DFT results

Q: What does DFT-r2SCAN give for Sc2PdCu (P4/mmm)?
A: The cell volume is 69.69 Å³, the number of formula units Z is 1 and the volume per atom is 17.42 Å³.

Q: What does rVV10 give for Br1 Ca2 Fe1 O3 (P4/nmm) (remark: not the ground state)?
A: The cell volume (14 atoms) is 219.6 Å³.

Task: estimate the rev-vdW-DF2 result for Nb1 S6 Sn1 Zr1 (P3m1).
Answer: unit cell volume (Z = 1) 193.0 Å³

Task: estimate the r2SCAN+U result for Mn1 O6 Po1 Ra2 (Fm-3m).
Answer: unit cell volume (40 atoms) 588.4 Å³